First-principles data

| Formula | Symmetry | Case | Functional | Sommerfeld coefficient γ [mJ/(mol K²)] |
|---|---|---|---|---|
| BaNi₂Si | No. 59 | - | PBEsol+DMFT | 4.944 |
| BaMg₂LaCo | No. 123 | - | PBEsol+DMFT | 8.880 |
| ErPdO₂ | No. 166 | - | PBEsol+DMFT | 2.204 |
| Nb3RuCN2 | Imm2 | - | PBEsol+DMFT | 9.296 |
| AgNi2VS4 | P-42m | +2% biaxial strain in the (001) plane, other dimensions held | PBEsol+DMFT | 59.336 |
| TiAgAl₅ | No. 123 | - | PBEsol+DMFT | 7.063 |
| Ca₂NiI | No. 11 | - | PBEsol+DMFT | 2.640 |
| NbNi₈ | No. 139 | - | PBEsol+DMFT | 44.343 |
| FePbGe | No. 127 | - | PBEsol+DMFT | 60.39 |
| TaW2Cu | Fm-3m | - | PBEsol+DMFT | 6.932 |
| Ti2ZnSn | I4/mmm | (100) surface, 4.0 Å film | PBEsol+DMFT | 55.60 |
| Y₂Pd₃Pt₃Si | No. 1 | - | PBEsol+DMFT | 7.038 |